Simulation summary

According to r2SCAN meta-GGA, Co2FeAl (Fm-3m) has an absorption of a small sphere in water (400 to 700 nm) of 12 μm²/μm³ and an absorption of a small sphere in water (700 to 1350 nm) of 6.7 μm²/μm³.